First-principles data

crystal	symmetry	method	C11 [GPa]	C12 [GPa]	C13 [GPa]	C33 [GPa]	C44 [GPa]	C66 [GPa]
tetragonal La2CoZnSb	P4/mmm	r²SCAN+rVV10	108	49.4	33.2	177	30.7	33.5